Simulation summary

We ran r²SCAN on Y3Sc4Pd4 (space group No. 71) and found that its colour CIELAB (L*) is 76, its colour CIELAB (a*) is -2, its colour CIELAB (b*) is 11 and its colour CIELAB (C*) is 11.